Formula; Space group; System; expt.; Functional; Calculated VBM–CBM gap [eV]
Zr2GeSiSe2; P-4m2; -; -; r2SCAN; 0.00
Cs2PdPt3O6 (cesium palladium platinum oxide); R-3m; -; -; HSE06; 1.13
NaAg2GeF8; P2/m; -; -; HSE06; 1.26
HfZr2TiO8 (hafnium zirconium titanium oxide); P-42m; +1% equibiaxial strain in (100); -; optB88-vdW; 3.36
ScAgCd2; Fm-3m; -0.8% biaxial strain in the (111) plane; -; HSE06; 0.00
CsRbAs; Pmma; -; -; HSE06; 0.21
CaCr4(PO4)4; P1; -; -; HSE06; 2.19
B3 AlAs; -; -; band gap = 2.17 eV (300 K); HSE06; 2.12
Ca2SeF2; I4/mmm; -; -; HSE06; 3.67
Heusler UNi2In; -; (001) biaxial strain, ε_∥ = +3.6%, ε_⊥ = 0; unstrained UNi2In (MnCu2Al type, Fm-3m): band gap = 0 eV (a metal, no gap); r2SCAN; 0.00
NiAs-type TiAs; P63/mmc; -; -; HSE12s; 0.00
Cu2MnTiS4 (copper manganese titanium sulfide); Fmm2; -; -; HISS; 2.48
C10H12N2O2; P21; -; -; HSE06; 3.07
K2RuF8 (potassium ruthenium fluoride); C2/m; -; -; HSE06; 3.55
SnGeSi4; P3m1; +1.6% uniaxial strain parallel to [0001]; -; sX-LDA; 0.00
Ti3Si (titanium silicide); Pm-3n; -; -; HSE06; 0.00
BAs0.077N0.923; F-43m; random substitutional alloy; -; HSE06; 3.86
SrPd4Si4 (strontium palladium silicide); P42/nmc; -; -; r2SCAN; 0.00
Sr2LaTaO6 (strontium lanthanum tantalum oxide); P21/c; -; -; HSE06; 5.32
TlH2Cl3; C2/c; -; -; r2SCAN; 4.88
Ge2Zn2STe3; P4/mmm; -; -; LDA; 0.00
Ca2MgAgN (calcium magnesium silver nitride); P4/mmm; -; -; r2SCAN; 0.00
Ir-Al compound IrAl6; Cmcm; -; -; r2SCAN; 0.00
Rh2Th2O7 (rhodium thorium oxide); Fd-3m; -; -; HSE06; 2.78